Calculated properties

- SrGa₂P₂ [R3̄m]: HSE06 with spin–orbit coupling undoped Seebeck coefficient with scattering by density of states (300 K) 898 μV/K, undoped Seebeck coefficient with scattering by density of states (600 K) 457 μV/K, undoped Seebeck coefficient with scattering by density of states (900 K) 310 μV/K
- Cu2Ga2TeSe3 [C2]: r²SCAN with spin–orbit coupling (remark: The undoped crystal's own electrons and holes change the coefficient by 10 μV/K or more up to 10¹⁸ per cm³ at 600 K and up to 10¹⁹ at 900 K, and the second set's often at heavier doping and lower temperature too. Those values, of which some even have their sign reversed, hang on the gap, and on giving electrons and holes the same relaxation time. r2SCAN usually makes a gap too narrow. HSE06 gives these bands a gap of 1.22 eV) undoped Seebeck coefficient with scattering by density of states (300 K) -860 μV/K, undoped Seebeck coefficient with scattering by density of states (600 K) -419 μV/K, undoped Seebeck coefficient with scattering by density of states (900 K) -267 μV/K
- indium bismuthide [P4/nmm]: HSE06 with spin–orbit coupling undoped Seebeck coefficient with scattering by density of states (300 K) 13 μV/K, undoped Seebeck coefficient with scattering by density of states (600 K) 13 μV/K, undoped Seebeck coefficient with scattering by density of states (900 K) 17 μV/K
- ErBi₂O₄Br [P4/mmm]: r²SCAN with spin–orbit coupling undoped Seebeck coefficient with scattering by density of states (900 K) -921 μV/K
- Ba₂SnTe₂S₂ [P2₁/m]: r²SCAN with spin–orbit coupling (remark: The undoped crystal's own electrons and holes change the coefficient by 10 μV/K or more up to 10¹⁸ per cm³ at 900 K, and the second set's often at heavier doping and lower temperature too. Those values hang on the gap, and on giving electrons and holes the same relaxation time. r2SCAN usually makes a gap too narrow. HSE06 gives these bands a gap of 1.30 eV) undoped Seebeck coefficient with scattering by density of states (600 K) -322 μV/K, undoped Seebeck coefficient with scattering by density of states (900 K) -271 μV/K
- Ga₂SiTe [I4̄2d]: HSE06 with spin–orbit coupling undoped Seebeck coefficient with scattering by density of states (900 K) 416 μV/K
- Ca3SiO [Pnma]: HSE06 with spin–orbit coupling undoped Seebeck coefficient with scattering by density of states (600 K) -104 μV/K, undoped Seebeck coefficient with scattering by density of states (900 K) -63 μV/K
- Pr₂BiN [P4/nmm]: r²SCAN with spin–orbit coupling (remark: The undoped crystal's own electrons and holes change the coefficient by 10 μV/K or more up to 10²⁰ per cm³ at 300 K, up to 10²¹ at 600 K and up to 10²¹ at 900 K, and the second set's often at heavier doping and lower temperature too. Those values, of which some even have their sign reversed, hang on the overlap, and on giving electrons and holes the same relaxation time. r2SCAN can close a real gap. In the DFT code and without spin-orbit coupling, HSE06 gives these bands no gap) undoped Seebeck coefficient with scattering by density of states (300 K) -7 μV/K, undoped Seebeck coefficient with scattering by density of states (600 K) -7 μV/K, undoped Seebeck coefficient with scattering by density of states (900 K) -9 μV/K
- Sr₄ZrN₄ [P1̄]: HSE06 with spin–orbit coupling undoped Seebeck coefficient with scattering by density of states (900 K) -985 μV/K
- YP5 [P21/m]: HSE06 with spin–orbit coupling undoped Seebeck coefficient with scattering by density of states (600 K) -382 μV/K, undoped Seebeck coefficient with scattering by density of states (900 K) -339 μV/K
- InSb₂Se [C2/m]: HSE06 with spin–orbit coupling undoped Seebeck coefficient with scattering by density of states (300 K) -171 μV/K, undoped Seebeck coefficient with scattering by density of states (600 K) -47 μV/K, undoped Seebeck coefficient with scattering by density of states (900 K) 19 μV/K
- AgAs2 [P21/c]: HSE06 with spin–orbit coupling undoped Seebeck coefficient with scattering by density of states (600 K) -191 μV/K, undoped Seebeck coefficient with scattering by density of states (900 K) -154 μV/K
- Ca₂ZnP₂ [Cmc2₁]: r²SCAN with spin–orbit coupling undoped Seebeck coefficient with scattering by density of states (600 K) -561 μV/K, undoped Seebeck coefficient with scattering by density of states (900 K) -464 μV/K
- Sr₂VN₃ [Cmce]: r²SCAN with spin–orbit coupling undoped Seebeck coefficient with scattering by density of states (900 K) -665 μV/K
- thallium(I) oxide [R3̄m]: HSE06 with spin–orbit coupling undoped Seebeck coefficient with scattering by density of states (600 K) -629 μV/K, undoped Seebeck coefficient with scattering by density of states (900 K) -440 μV/K
- Au₂SeS [Cm]: HSE06 with spin–orbit coupling undoped Seebeck coefficient with scattering by density of states (300 K) -571 μV/K, undoped Seebeck coefficient with scattering by density of states (600 K) -343 μV/K, undoped Seebeck coefficient with scattering by density of states (900 K) -260 μV/K